barium imide in I4mm, tetragonal; r2SCAN+rVV10; unit cell volume (Z = 2): 102.8 Å³
CdHgTe2 in P-4m2; MACE-MPA-0 (machine-learned potential); unit-cell volume: 147.6 Å³; number of atoms in the cell: 4